First-principles data

RbTlMoBr6 in P-31c
functional: r2SCAN+U+rVV10
magnetic moment per formula unit: 2.00 μB

CaLu3HfN5 in Cm
functional: DFT (r2SCAN)
net moment: 0.00 μB/formula unit

Ti3NbCo4 in R-3m
functional: PBEsol+SOC
remark: another spin order may be lower
M_tot per f.u.: 0.64 Bohr magnetons

BaHgO2 in R-3m
functional: DFT (r2SCAN)
net moment: 0.00 μB/formula unit

Sc4C in P-3m1
functional: DFT (r2SCAN)
magnetic moment: 1.39 μB per formula unit

FePdP in P4/nmm
functional: rev-vdW-DF2
magnetic moment: 0.44 μB per formula unit

CsCuPTeSe2 in P21/c
functional: DFT (r2SCAN)
net moment per formula unit: 0.00 μB

Sr3Ga2V3O12 in Ia-3d
functional: DFT (r2SCAN)
magnetic moment: 3.0 μB/formula unit

CsSnSbTe3 in P3m1
functional: r2SCAN+rVV10
net moment per formula unit: 0.00 μB

Mn3FeOs4 in Im-3m
functional: DFT (r2SCAN)
net moment: 12.91 μB/formula unit

Ba2Sr3CaMg2Si4O16 in P3m1
functional: r2SCAN+rVV10
magnetic moment: 0.00 μB per formula unit

orthorhombic La4310 in Cmce
functional: revPBE
remark: in its own antiferromagnetic order
M_tot: 0.00 μB per formula unit